DFT results

According to r²SCAN+rVV10, C<sub>4</sub>H<sub>6</sub>N<sub>14</sub>Ni (P-1) has a net magnetic moment of 0.1 μB per atom.

According to HSE03, FeMg<sub>6</sub>Ge<sub>2</sub> (P-62m) (-4.5% biaxial strain in (11-20), no Poisson relaxation) has a net magnetic moment of 0.3 μB per atom.